First-principles data

r2SCAN+rVV10 predicts that C12H13CdCl2N5 (space group P-1, triclinic) has a 1s orbital population per H atom (occupied states) of 0.7, a centroid of the occupied H 1s PDOS (E_VBM = 0) of -5.45 eV, a 3p orbital population per Cl atom (occupied states) of 5.7 and a centroid of the occupied Cl 3p PDOS (E_VBM = 0) of -1.30 eV.
r2SCAN+rVV10 gives SnI2O6F2 (space group P21) a 5s orbital population per Sn atom (occupied states) of 0.6, a centroid of the occupied Sn 5s PDOS (E_VBM = 0) of -6.86 eV, a 5p orbital population per Sn atom (occupied states) of 0.8, a centroid of the occupied Sn 5p PDOS (E_VBM = 0) of -4.46 eV, a 5p orbital population per I atom (occupied states) of 2.2 and a centroid of the occupied I 5p PDOS (E_VBM = 0) of -4.87 eV.